Compound, Symmetry, System, Theory, Remark, Result
InSbP₂O₈, No. 12, -, HSE06 hybrid DFT, -, median of the optical transition energies 11.46 eV
Ga₂Cu₂TeSe₃, No. 5, electron carriers, HSE06 + spin-orbit coupling, -, peak τ-scaled power factor σS²/τ at 600 K under the constraint abs(S) ≥ 100 μV K⁻¹ 3.6 ×10¹⁰ W/(m K² s); peak τ-scaled power factor σS²/τ at 900 K under the constraint abs(S) ≥ 100 μV K⁻¹ 7.4 ×10¹⁰ W/(m K² s)
TiNbCN, R3m, -, r2SCAN meta-GGA, -, atomic volume 10 Å3/atom
Y2CF2, P-3m1, -, r²SCAN + spin-orbit coupling, "The undoped crystal's own electrons and holes change the coefficient by 10 μV/K or more up to 10¹⁸ per cm³ at 900 K, and the second set's often at heavier doping and lower temperature too. Those values hang on the gap, and on giving electrons and holes the same relaxation time. r2SCAN usually makes a gap too narrow. HSE06 gives these bands a gap of 1.94 eV", relaxation-time-normalized electrical conductivity of the undoped crystal at 900 K 0.0042 ×10¹⁸ per Ω m s
HfSnS2Se2, P2/m, -, DFT-LDA, -, bulk modulus B0 47 GPa
Sn₃O₄, No. 135, "Cl-for-O substitution, on the 8g position, fractional coordinates 0.33, 0.83, 0.25", r²SCAN with HSE06 band edges, further charges may be stable, ZPL energy for hole capture by the -1 charge state 1.54 eV; classical activation barrier to radiationless hole capture at a centre of charge -1 0.03 eV
CdCu₂SiS₄, No. 121, -, r²SCAN + spin-orbit coupling, -, relaxation-time-normalized electrical conductivity of the undoped crystal at 900 K 0.0018 ×10¹⁸ per Ω m s
AlHfTi₆, No. 164, 2/2 superlattice, HSE06 hybrid DFT, -, density of states within about 0.4 eV of the Fermi energy 0.604 states/eV per atom
Ta2N, P-31m, -, r2SCAN meta-GGA, -, atomic volume 13 Å3/atom
CoSn2O5, Cmcm, -, HSE06 hybrid DFT, -, calculated smallest direct gap 2.42 eV; calculated band-gap energy (incl. SOC) 2.28 eV
a-Ta₂₆La₃.₆O₇₀.₄, -, -, r²SCAN+rVV10, a learned potential made the glass, isochoric specific heat capacity from harmonic phonons at 100 K 0.132 J g⁻¹ K⁻¹; isochoric specific heat capacity from harmonic phonons at 150 K 0.191 J g⁻¹ K⁻¹; isochoric specific heat capacity from harmonic phonons at 200 K 0.235 J g⁻¹ K⁻¹; isochoric specific heat capacity from harmonic phonons at 250 K 0.269 J g⁻¹ K⁻¹; isochoric specific heat capacity from harmonic phonons at room temperature 0.294 J g⁻¹ K⁻¹; isochoric specific heat capacity from harmonic phonons at 400 K 0.328 J g⁻¹ K⁻¹
Zn₂RhY₃, No. 65, -, r2SCAN meta-GGA, -, Drude plasma frequency in the a direction 3.5 eV; Drude plasma frequency along b 3.5 eV; ωp (E ∥ c) 3.2 eV
RhMn₂Sr₃O₉, No. 164, -, r²SCAN+U, -, ρλ along the worst axis 39.0 ×10⁻¹⁶ Ω m²; transport spin polarisation 37 %
InFe₂Y₂, No. 65, -, r2SCAN meta-GGA, -, bulk modulus B0 69 GPa
Mn2Hg2STe3, R3m, -, MACE-MPA-0 (machine-learned potential), -, bulk modulus B0 39 GPa
MoV₂Ti, No. 71, -, r2SCAN meta-GGA, -, stiffness coefficient c44 86.5 GPa; stiffness coefficient c55 66.3 GPa; stiffness coefficient c66 39.6 GPa